According to r2SCAN meta-GGA, Au3AgHf2 in P4mm, #99 has a volumetric mass density of 15.9 g cm⁻³.
According to r2SCAN meta-GGA, Bi2LaIO8 in Cmmm, #65 has a closest I–O contact distance of 1.85 Å, a closest Bi–O contact distance of 2.22 Å and a closest La–O contact distance of 2.39 Å.
At the r2SCAN meta-GGA level, a randomly mixed alloy of Pt0.867Ag0.133S in P42/mmc, #131 shows a mean atomic volume of 19.1 Å3/atom.
According to r2SCAN meta-GGA, AlCr2W in Fm-3m, #225 has a ΔEf of -0.06 eV per atom.
According to r2SCAN meta-GGA, Na2CdHfO4 in P2/m has an energy separation ΔE to the next valence band of 0.66 eV.
At the HSE06 + SOC level, holes in paraelectric LN shows a maximum power factor divided by relaxation time at 300 K of 24 ×10¹⁰ W/(m K² s), a maximum power factor divided by relaxation time at 600 K of 46 ×10¹⁰ W/(m K² s) and a maximum power factor divided by relaxation time at 900 K of 60 ×10¹⁰ W/(m K² s).
According to r²SCAN with HSE06 band edges, a missing arsenic atom in Sn2Be2As3P in C2, #5 (Wyckoff site 2a, (x, y, z) = (0, 0.8, 0), atomic chemical potentials minimizing the defect formation energy) has a formation energy with the Fermi level at midgap of 1.68 eV.
At the r²SCAN+rVV10 level, C3H5N5O6 in P-1 shows a DOS effective mass md* of the conduction band of 20 mₑ, a NC (300 K) of 2.2e+21 cm^-3, a CB1–CB2 separation of 0.03 eV, a hole effective mass of 8.0 mₑ, a mh* (DOS) of 6.9 mₑ and an effective density of states for holes at T = 300 K of 4.5e+20 cm^-3.
According to r2SCAN meta-GGA, hafnium(IV) fluoride in P42/m, #84 has a Hf RMS displacement per axis at 0 K of 0.027 Å and a F RMS displacement per axis at 0 K of 0.058 Å.
According to SevenNet-0 (machine-learned potential), AlIn2As3 in Cm, #8 (remark: without LO-TO splitting) has a maximum zone-center phonon frequency (no LO-TO splitting) of 310 cm^-1.
At the r2SCAN meta-GGA level, Y2C2Se in C2/c, #15 shows an electric field gradient Vzz at Y of -9.57 ×10²¹ V/m², an electric field gradient asymmetry η at the yttrium nucleus of 0.41, an electric field gradient Vzz at C of -4.97 ×10²¹ V/m², an electric field gradient asymmetry η at the carbon nucleus of 0.16, an electric field gradient Vzz at Se of -2.29 ×10²¹ V/m² and an electric field gradient asymmetry η at the selenium nucleus of 0.94.
According to r2SCAN meta-GGA, Bi4Au2Pd9 in P-3m1, #164 has an unscreened Drude plasma energy of 4.80 eV, a minimum Drude plasma frequency over polarization directions of 3.51 eV, an energy of the lowest-lying plasmon of 11.39 eV, a negative of the ratio of the real to the imaginary part of the permittivity at 633 nm of 0.07, a total solar absorptance of an opaque surface of 39 % and a visible transmittance T_vis at a film thickness of 10 nm of 23 %.
At the DFT (PBEsol) level, magnesium aluminum oxide spinel (temperature: 300) shows a c-axis lattice thermal conductivity at 300 K (BTE, PBEsol) of 33.19 W m-1 K-1. When it is measured, the thermal conductivity is 15 W/(m K) (ceramic).
According to r2SCAN meta-GGA, AlZn2Cu8 in C2/m, #12 has an occupation n_3d per Cu atom of 9.8, a DOS-weighted average of E − EF over occupied Cu 3d states of -3.32 eV, an occupation n_3d per Zn atom of 10, a DOS-weighted average of E − EF over occupied Zn 3d states of -7.75 eV, an occupation n_3p per Al atom of 2.9 and a DOS-weighted average of E − EF over occupied Al 3p states of -4.15 eV.
At the r²SCAN+SOC level, IrCo4 in I4/m shows a magnetization M of 1.64 μ_B/atom.
According to r2SCAN meta-GGA, Ta2Co in I4/mcm has a shear modulus of 82.4 GPa, a modulus of elasticity in tension of 222 GPa, a Poisson's ratio σ of 0.34, a volumetric mass density of 15.2 g cm⁻³, a bulk modulus of elasticity of 237 GPa and an elastic anisotropy (universal index) of 0.39.
At the r²SCAN+rVV10 level, BiN2F3 in P21/m shows a band gap pressure coefficient of -271 meV/GPa, a calculated change in band gap per unit volumetric strain of 2.52 eV, a calculated slope of the minimum direct gap vs. ln(V/V0) of 2.66 eV and a bulk modulus of elasticity of 9.3 GPa.
According to r2SCAN meta-GGA, the 193Ir Mössbauer parameters of Ir2W3N in P4132, #213 has an Ir isomer shift relative to Ir metal of 0.80 mm/s.
At the MS0 level, Ba2CoCuN in P4/mmm (on the lattice of Ba2CoAuN) (remark: doubtful) shows a max. atomic spin moment ms of 1.150 Bohr magnetons.
At the GW (G₀W₀@r²SCAN) level, Ba3SSe2 in P-3m1, #164 (+2% (11-20) biaxial strain, out-of-plane dimension fixed) shows a calculated energy band gap of 3.47 eV.
According to r2SCAN meta-GGA, BiPt2Ca2 in C2/c, #15 has a ΔEf of -0.93 eV per atom.
According to DFT (PBEsol), Sn4Ag6Ca3Si2 in C2/m, #12 has a mean atomic volume of 22.1 Å3/atom.
At the r2SCAN meta-GGA level, AgCoCaGe in P4/nmm, #129 shows an occupation n_4p per Ge atom of 3.4 and a DOS-weighted average of E − EF over occupied Ge 4p states of -3.15 eV.
At the r2SCAN meta-GGA level, hexagonal titanium diboride (under biaxial strain of +2.4% in the (10-10) plane) (remark: without LO-TO splitting) shows a maximum zone-center phonon frequency (no LO-TO splitting) of 891 cm^-1.
According to r²SCAN+rVV10, Cmcm BaPd(010) on C2/m Sc2Si2O7(010) (remark: this method failed a lab check: work of separation) has a separation work of 1.18 J m-2.
At the r²SCAN+rVV10 level, K6MgTa2P6O24 in P3, #143 shows a ΔEf of -2.66 eV per atom.
According to r²SCAN+rVV10 shifted to the HSE06 gap, Np2InRb3S6 in C2/m, #12 has a refractive index n along [010] at λ = 589 nm of 1.22, a na(589 nm) of 1.24 and a n(589 nm, E ⊥ ab) of 2.24.
According to r²SCAN+U and HSE06, Mn2ZrGe4O12 in P4/nbm has a highest polar LO phonon frequency of 865 cm^-1.
According to r2SCAN meta-GGA, Ta7LuO19 in P-6c2, #188 has a mean onsite force constant of the lutetium atoms of 126 N/m, a mean onsite force constant of the tantalum atoms of 498 N/m and a mean onsite force constant of the oxygen atoms of 249 N/m.
At the r²SCAN+U level, VCrGaO6 in P42nm, #102 shows a me* of 4.20 mₑ.
According to r²SCAN+U+rVV10, Ti2VCl6 in C2/m has a magnetization M of 0.00 μ_B/atom.
According to fully quasi-harmonic phonons in HSE06 (with r²SCAN's k-mesh correction), MgTi3N4 in Cmmm has an αV/3 (300 K, full QHA, HSE06) of 8.0 ppm/K.